DFT results

PuLi2Br6 (space group P-31m)
functional: r2SCAN+rVV10 shifted to the HSE06 gap
calculated onset above band gap: 0.08 eV
onset of direct absorption at 10 per μm: 3.23 eV
direct absorption at 589 nm: 0.00 per μm
efficiency of an ideal solar cell 0.5 μm thick by direct absorption: 15.4 %

Cd2CaCs2Se4 (space group C2/m)
functional: r2SCAN+rVV10 shifted to the HSE06 gap
calculated onset above band gap: 0.13 eV
onset of direct absorption at 10 per μm: 3.99 eV
direct absorption at 589 nm: 0.00 per μm
efficiency of an ideal solar cell 0.5 μm thick by direct absorption: 9.7 %

RbIrIO6 (space group P312)
functional: r2SCAN shifted to the HSE06 gap
calculated onset above band gap: 0.01 eV
onset of direct absorption at 10 per μm: 1.89 eV
direct absorption at 589 nm: 15 per μm
efficiency of an ideal solar cell 0.5 μm thick by direct absorption: 26.8 %

USr2LiS5 (space group Cmc21)
functional: r2SCAN shifted to the HSE06 gap
calculated onset above band gap: 0.30 eV
onset of direct absorption at 10 per μm: 3.00 eV
direct absorption at 589 nm: 0.00 per μm
efficiency of an ideal solar cell 0.5 μm thick by direct absorption: 13.2 %

AgPrOSe (space group P4/nmm)
functional: r2SCAN shifted to the HSE06 gap
remark: 4f levels left out
calculated onset above band gap: 0.04 eV
onset of direct absorption at 10 per μm: 3.16 eV
direct absorption at 589 nm: 0.75 per μm
efficiency of an ideal solar cell 0.5 μm thick by direct absorption: 19.0 %

RbNaPaS3 (space group P21/m)
functional: r2SCAN+rVV10 shifted to the HSE06 gap
calculated onset above band gap: 0.11 eV
onset of direct absorption at 10 per μm: 2.07 eV
direct absorption at 589 nm: 11 per μm
efficiency of an ideal solar cell 0.5 μm thick by direct absorption: 18.2 %

W3RuTl2O12 (space group C2/m)
functional: r2SCAN shifted to the HSE06 gap
calculated onset above band gap: 0.29 eV
onset of direct absorption at 10 per μm: 3.14 eV
direct absorption at 589 nm: 0.76 per μm
efficiency of an ideal solar cell 0.5 μm thick by direct absorption: 19.2 %

PuCuKBr5 (space group C2/c)
functional: r2SCAN+rVV10 shifted to the HSE06 gap
calculated onset above band gap: 0.07 eV
onset of direct absorption at 10 per μm: 2.85 eV
direct absorption at 589 nm: 0.00 per μm
efficiency of an ideal solar cell 0.5 μm thick by direct absorption: 7.3 %

EuSr2AsCl3 (space group P4/mmm)
functional: r2SCAN+rVV10 shifted to the HSE06 gap
calculated onset above band gap: 0.01 eV
onset of direct absorption at 10 per μm: 2.15 eV
direct absorption at 589 nm: 9.0 per μm
efficiency of an ideal solar cell 0.5 μm thick by direct absorption: 25.2 %

TmNd2Na3Te6 (space group C2/m)
functional: r2SCAN+rVV10 shifted to the HSE06 gap
remark: 4f levels left out
calculated onset above band gap: 0.99 eV
onset of direct absorption at 10 per μm: 2.81 eV
direct absorption at 589 nm: 0.00 per μm
efficiency of an ideal solar cell 0.5 μm thick by direct absorption: 5.8 %

Nb3SBr6Cl (space group P3m1)
functional: r2SCAN+rVV10 shifted to the HSE06 gap
calculated onset above band gap: 0.00 eV
onset of direct absorption at 10 per μm: 1.84 eV
direct absorption at 589 nm: 5.2 per μm
efficiency of an ideal solar cell 0.5 μm thick by direct absorption: 30.1 %

PtZn2Br8 (space group C2/m)
functional: r2SCAN+rVV10 shifted to the HSE06 gap
calculated onset above band gap: 0.11 eV
onset of direct absorption at 10 per μm: 2.49 eV
direct absorption at 589 nm: 0.00 per μm
efficiency of an ideal solar cell 0.5 μm thick by direct absorption: 13.9 %

LiSr2CeTe4 (space group P2/m)
functional: r2SCAN+rVV10 shifted to the HSE06 gap
calculated onset above band gap: 0.93 eV
onset of direct absorption at 10 per μm: 3.19 eV
direct absorption at 589 nm: 0.12 per μm
efficiency of an ideal solar cell 0.5 μm thick by direct absorption: 8.9 %

NpBi2Tl3S6 (space group C2/m)
functional: r2SCAN+rVV10 shifted to the HSE06 gap
calculated onset above band gap: 0.54 eV
onset of direct absorption at 10 per μm: 2.74 eV
direct absorption at 589 nm: 3.1 per μm
efficiency of an ideal solar cell 0.5 μm thick by direct absorption: 19.2 %

ScBeKSe3 (space group Cmcm)
functional: r2SCAN shifted to the HSE06 gap
calculated onset above band gap: 0.10 eV
onset of direct absorption at 10 per μm: 3.10 eV
direct absorption at 589 nm: 0.00 per μm
efficiency of an ideal solar cell 0.5 μm thick by direct absorption: 9.9 %

PdAgF4 (space group C2/m)
functional: r2SCAN shifted to the HSE06 gap
calculated onset above band gap: 0.06 eV
onset of direct absorption at 10 per μm: 2.00 eV
direct absorption at 589 nm: 15 per μm
efficiency of an ideal solar cell 0.5 μm thick by direct absorption: 29.4 %